- Fe$_{3}$Al$_{3}$Sn$_{2}$ (P-1): PBEsol+DMFT at 600 K with a fixed double counting, paramagnetic DMFT spectral gap in the paramagnetic state 0.0 eV, m*/m$_{band}$ (DMFT) 2.06, coefficient of the T-linear electronic heat capacity per formula unit in DMFT 37.2 mJ/(mol K²), largest equal-time local moment along one axis in DMFT 1.86 μB, largest long-lived local moment along one axis in paramagnetic DMFT 0.80 μB
- 2D heterostructure WS$_{2}$/WSi$_{2}$N$_{4}$: r2SCAN+rVV10 with HSE06 band edges barrier height for electrons going from the bottom layer to the top layer -0.849 eV
- aurous chloride (P3$_{2}$21): r2SCAN+D4 average volume per atom 27 Å³ per atom
- BaCu$_{2}$Se$_{2}$ (I4/mmm), positive charge carriers (holes): HSE06 with spin–orbit coupling peak τ-scaled power factor σS²/τ at 300 K under the constraint abs(S) ≥ 100 μV K⁻¹ 4.4 ×10¹⁰ W/(m K² s)
- BaPt$_{3}$In$_{2}$ (P6/mmm): DFT (r2SCAN) (remark: metallic, and in good metals electrons carry most of the heat) Pugh ratio (K/G) 2.21, speed of longitudinal sound waves 3.83 km/s, v$_{t}$ 2.04 km/s, mean acoustic wave velocity 2.28 km/s, θ$_{D}$ 243 K, minimum lattice contribution to the thermal conductivity 0.57 W/m-K
- V$_{2}$FeIr$_{9}$ (P4/mmm), neutral Ir vacancy defect (site 2 of 4), 48-atom supercell: DFT (r2SCAN) (remark: not the ground state) density of electronic states g(E) within roughly 0.4 eV on either side of the Fermi level 0.691 states/eV per atom, spin polarisation in the vicinity of the Fermi level 10.66 %, largest local spin magnetic moment μ$_{spin}$ 3.332 μB
- Ru$_{2}$IrO$_{6}$ (P321): DFT (r2SCAN) (remark: metallic, and in good metals electrons carry most of the heat) Pugh ratio (K/G) 2.86, speed of longitudinal sound waves 6.50 km/s, v$_{t}$ 3.17 km/s, mean acoustic wave velocity 3.56 km/s, θ$_{D}$ 486 K, minimum lattice contribution to the thermal conductivity 1.5 W/m-K
- Gd$_{2}$PuO$_{6}$ (Immm): r2SCAN+U fully spin-polarised energy range at the top of the valence band 0.74 eV, opposite-spin CBM relative to the overall CBM 1.40 eV